Computed values

formula & symmetry & method & result \\
\hline
MnPdF6 & I4/m & r2SCAN+U & density 3.98 g/cm³; energy above competing phases 24 meV/atom \\
HfNiBi & F-43m & r²SCAN & density 12.35 g/cm³; cohesive energy 4.67 eV/atom; states at Fermi level 0.558 per eV per atom \\
TlGeI2Cl & Cm & r2SCAN+rVV10 & density 5.13 g/cm³; energy above competing phases 57 meV/atom; cohesive energy 2.76 eV/atom \\
Hg3Sb2 & P-3m1 & GGA-PBEsol & density 10.57 g/cm³; mean distance to the nearest neighbour 2.952 Å; lattice constant a 4.458 Å; lattice constant c 7.717 Å; mean distance from the Hg site to its first shell of neighbours 3.024 Å \\